DFT results

- Pt$_2$LaSbAs (P4/nmm, #129): r²SCAN real part of the dielectric function at 633 nm 3.4, imaginary part of the dielectric constant at a wavelength of 633 nm 16